{"formula": "V2MoNi", "sg": "P4/mmm", "case": "at 6 GPa", "xc": "rSCAN", "electronic density of states near the Fermi level (within about 0.2 eV) [states/eV per atom]": 1.207, "average band velocity magnitude at E_F [10⁵ m/s]": 2.501}